First-principles data

Crystal  Space group  Method  Calculated band gap [eV]
RuCo<sub>3</sub>La<sub>2</sub>  Cm  r²SCAN  0.00